DFT results

We ran r2SCAN+rVV10 on Rb2Ba3Cu2Sb2S10 [C2/m] and found that its bandgap pressure coefficient αP is -36.7 meV/GPa, its theoretical derivative of the band gap with respect to ln V is 1.27 eV, its theoretical rate of change of the minimum vertical gap with the natural logarithm of volume is 1.58 eV and its bulk modulus (K) is 34.7 GPa.
We ran r²SCAN on Zn2SiO4-V [Imma] and found that its square root of the per-axis mean-square displacement (MSD) of Zn at 0 K is 0.042 Å, its square root of the per-axis mean-square displacement (MSD) of Si at 0 K is 0.039 Å and its square root of the per-axis mean-square displacement (MSD) of O at 0 K is 0.053 Å.